Simulation summary

PBE gives TiNiAl [P3m1, trigonal] a unit-cell volume of 43.04 Å³, a number of atoms in the cell of 3 and a volume per atom of 14.35 Å³. PBE+D3(BJ) predicts that FeSe2 [P-3m1] (remark: not the ground state) has a unit-cell volume of 53.35 Å³ and a number of atoms in the cell of 3. PET-OMat-S (machine-learned potential) gives SnO2 [P6222, hexagonal] a unit-cell volume (9 atoms) of 208.2 Å³ and a volume per atom of 23.14 Å³. LDA gives CdAl7 [Fm-3m, cubic] a unit-cell volume (Z = 4) of 532.9 Å³.